With HSE, we obtain for substitutional nitrogen on the selenium site in Cu₂CdSiTe₂Se₂ in Fmm2 an acceptor ionization energy (1−/0) of 0.04 eV and a charge-state transition level (1−/0) under the CBM of 1.14 eV.

With r2SCAN with HSE06 band edges, we obtain for substitutional tungsten on the vanadium site in Ba₃(VO)₂(PO₄)₄ in P1̄ (remark: further charges may be stable) a charge-state transition level (0/1+) referenced to the VBM of 2.19 eV and a donor ionization energy (0/1+) of 1.02 eV.

Calculations on substitutional cobalt on the tellurium site in Bi₂WO₄(TeO₃)₂ in C2/c with r2SCAN+rVV10 with HSE06 band edges (remark: further charges may be stable) yield a charge-state transition level (0/1+) referenced to the VBM of 0.53 eV, a donor ionization energy (0/1+) of 3.38 eV, an acceptor ionization energy (1−/0) of 1.05 eV, a charge-state transition level (1−/0) under the CBM of 2.85 eV, a charge-state transition level (2−/1−) referenced to the VBM of 2.12 eV and a charge-state transition level (2−/1−) under the CBM of 1.78 eV.

Calculations on an antimony interstitial in InSbO₄ in P2₁/c with DD-RSH-CAM (remark: further charges may be stable) yield a charge-state transition level (0/1+) referenced to the VBM of 4.00 eV and a donor ionization energy (0/1+) of 0.02 eV.

Calculations on substitutional chlorine on the oxygen site in orthorhombic BaSi₂O₅ (site 8d at 0.09 0.04 0.76) with r2SCAN with HSE06 band edges yield a charge-state transition level (1−/1+) referenced to the VBM of 4.87 eV and a charge-state transition level (1−/1+) under the CBM of 1.74 eV.

Calculations on interstitial hydrogen in Zn₃BeSe₄ in I4̄2m with HSE yield a charge-state transition level (1−/1+) referenced to the VBM of 1.59 eV and a charge-state transition level (1−/1+) under the CBM of 1.39 eV.

With r2SCAN with HSE06 band edges, we obtain for interstitial lithium in In₃PO₄ in P6₃ a charge-state transition level (0/1+) referenced to the VBM of 1.17 eV and a donor ionization energy (0/1+) of 0.02 eV.

With DD-RSH-CAM, we obtain for an oxygen-site vacancy in NaTa₃O₈ in Ibam (site 16k at 0.19 0.36 0.3) (remark: further charges may be stable) a charge-state transition level (1+/2+) referenced to the VBM of 4.41 eV and a charge-state transition level (1+/2+) under the CBM of 0.81 eV.

With HSE, we obtain for a tellurium-on-aluminum antisite in Ag₂Al₂TeS₃ in C2 a charge-state transition level (0/1+) referenced to the VBM of 1.08 eV, a donor ionization energy (0/1+) of 1.51 eV, an acceptor ionization energy (1−/0) of 1.46 eV, a charge-state transition level (1−/0) under the CBM of 1.14 eV, a charge-state transition level (2−/1−) referenced to the VBM of 2.30 eV and a charge-state transition level (2−/1−) under the CBM of 0.29 eV.

With HSE, we obtain for substitutional fluorine on the selenium site in Mg₂SiSe₄ in Pnma (site 4c at 0.41 0.25 0.26) a charge-state transition level (1−/1+) referenced to the VBM of 2.07 eV and a charge-state transition level (1−/1+) under the CBM of 0.99 eV.

Calculations on substitutional sulfur on the phosphorus site in Ba₂In₅P₅ in Pnma (site 4c at 0.38 0.25 0.51) with r2SCAN+rVV10 with HSE06 band edges yield a charge-state transition level (0/1+) referenced to the VBM of 0.84 eV and a donor ionization energy (0/1+) of 0.02 eV.

Calculations on a defect pair of substitutional carbon on the nitrogen site and substitutional hafnium on the silicon site in beta-Si₃N₄ with PBE0 yield a charge-state transition level (0/1+) referenced to the VBM of 1.63 eV and an acceptor ionization energy (1−/0) of 2.18 eV.

With DD-RSH-CAM, we obtain for an aluminum interstitial in GaAl₃O₆ in P1̄ a charge-state transition level (1+/3+) referenced to the VBM of 5.50 eV and a charge-state transition level (1+/3+) under the CBM of 2.31 eV.

Calculations on substitutional barium on the potassium site in K₄Nb₈SiO₁₈(PO₄)₄ in P4̄m2 (site 1a at 0 0 0) with r2SCAN with HSE06 band edges (remark: further charges may be stable; By its imaginary polar vibration the perfect crystal would distort at 0 K, and these numbers are for the undistorted form) yield a charge-state transition level (0/1+) referenced to the VBM of 3.48 eV and a donor ionization energy (0/1+) of 0.00 eV.

With HSE, we obtain for substitutional beryllium on the boron site in Rb₂SbB₃O₈ in P2₁/c (site 4e at 0.1 0.17 0.71) an acceptor ionization energy (1−/0) of 1.52 eV and a charge-state transition level (1−/0) under the CBM of 4.15 eV.

Calculations on interstitial Ta in wolframite-type GaTaO4 in P2/c with DD-RSH-CAM yield an acceptor ionization energy (1−/0) of 5.23 eV, a charge-state transition level (1−/0) under the CBM of 1.12 eV, a charge-state transition level (2−/1−) referenced to the VBM of 5.62 eV, a charge-state transition level (2−/1−) under the CBM of 0.73 eV, a charge-state transition level (3−/2−) referenced to the VBM of 5.87 eV and a charge-state transition level (3−/2−) under the CBM of 0.49 eV.

Calculations on Hf on Sm's site in Sm(SeO3)Cl in Pnma with r2SCAN with HSE06 band edges (remark: further charges may be stable; 4f levels left out) yield a charge-state transition level (1−/1+) referenced to the VBM of 3.90 eV and a charge-state transition level (1−/1+) under the CBM of 2.14 eV.

Calculations on a vacancy of N next to interstitial H in Si2N2O in Cmc21 with HSE (remark: v_N–H_i(0) can rearrange into a lower defect; v_N–H_i can rearrange into a lower defect) yield a charge-state transition level (0/2+) referenced to the VBM of 1.81 eV, a charge-state transition level (0/2+) under the CBM of 4.80 eV, a charge-state transition level (2−/0) referenced to the VBM of 5.05 eV and a charge-state transition level (2−/0) under the CBM of 1.56 eV.

Calculations on a germanium-on-calcium antisite in wollastonite-type CaGeO₃ (site 2i at 0.26 0.43 0.71) with HSE (remark: further charges may be stable) yield a charge-state transition level (0/2+) referenced to the VBM of 2.65 eV and a charge-state transition level (0/2+) under the CBM of 2.84 eV.

Calculations on interstitial H in Ca3Si8P14 in P21/c with HSE yield a charge-state transition level (1−/1+) referenced to the VBM of 1.07 eV and a charge-state transition level (1−/1+) under the CBM of 0.45 eV.

Calculations on a scandium-site vacancy in ScGa₇N₈ in Cm with HSE yield an acceptor ionization energy (1−/0) of 1.75 eV, a charge-state transition level (1−/0) under the CBM of 1.63 eV, a charge-state transition level (2−/1−) referenced to the VBM of 2.22 eV, a charge-state transition level (2−/1−) under the CBM of 1.17 eV, a charge-state transition level (3−/2−) referenced to the VBM of 2.57 eV and a charge-state transition level (3−/2−) under the CBM of 0.82 eV.

With r2SCAN+rVV10 with HSE06 band edges, we obtain for substitutional nitrogen on the tellurium site in Cd₄TeSeS₂ in I4̄2m an acceptor ionization energy (1−/0) of 0.09 eV and a charge-state transition level (1−/0) under the CBM of 1.50 eV.

With HSE, we obtain for a molybdenum-site vacancy in triclinic Ag₂Mo₂O₇ (site 2i at 0.33 0.32 0.75) a charge-state transition level (6−/5−) referenced to the VBM of 2.78 eV and a charge-state transition level (6−/5−) under the CBM of 0.30 eV.

Calculations on a defect pair of substitutional gallium on the tin site and substitutional sodium on the tin site in α-SnO in P4/nmm with r²SCAN yield a charge-state transition level (2−/0) referenced to the VBM of 0.19 eV.

With DD-RSH-CAM, we obtain for Li on Zn's site in Ba2ZnGe2O7 in P-421m a charge-state transition level (0/1+) referenced to the VBM of 2.15 eV, a donor ionization energy (0/1+) of 5.09 eV, an acceptor ionization energy (1−/0) of 2.50 eV and a charge-state transition level (1−/0) under the CBM of 4.74 eV.

With HSE, we obtain for substitutional carbon on the nitrogen site in α-Ge₃N₄ (site 2a at 0 0 0.3) a charge-state transition level (0/1+) referenced to the VBM of 1.90 eV, a donor ionization energy (0/1+) of 1.90 eV, an acceptor ionization energy (1−/0) of 2.18 eV and a charge-state transition level (1−/0) under the CBM of 1.61 eV.

Calculations on a tellurium-on-bismuth antisite in Bi₂Te₃ in C2/m (site 4i at 0.23 0 0.69) with r2SCAN+rVV10 with HSE06 band edges yield a charge-state transition level (0/1+) referenced to the VBM of 0.54 eV and a donor ionization energy (0/1+) of 0.00 eV.

With r2SCAN with HSE06 band edges, we obtain for substitutional oxygen on the phosphorus site in In₃GaP₄ in P4̄3m a charge-state transition level (0/1+) referenced to the VBM of 1.20 eV, a donor ionization energy (0/1+) of 0.37 eV, an acceptor ionization energy (1−/0) of 1.26 eV and a charge-state transition level (1−/0) under the CBM of 0.31 eV.

With HSE, we obtain for interstitial hydrogen in CaGa₂As₂ in R3̄m an acceptor ionization energy (1−/0) of 0.00 eV and a charge-state transition level (1−/0) under the CBM of 0.40 eV.

With r2SCAN with HSE06 band edges, we obtain for a strontium-site vacancy in SrY₂O₄ in Cmcm (remark: further charges may be stable) a charge-state transition level (2−/1−) referenced to the VBM of 1.52 eV and a charge-state transition level (2−/1−) under the CBM of 3.18 eV.

With r2SCAN+rVV10 with HSE06 band edges, we obtain for substitutional lithium on the magnesium site in MgZnSe₂ in I4̄2d (remark: further charges may be stable) an acceptor ionization energy (1−/0) of 0.64 eV and a charge-state transition level (1−/0) under the CBM of 2.42 eV.

With r2SCAN with HSE06 band edges, we obtain for a strontium-on-yttrium antisite in Sr₂YAg₅S₆ in C2/m an acceptor ionization energy (1−/0) of 0.06 eV and a charge-state transition level (1−/0) under the CBM of 2.23 eV.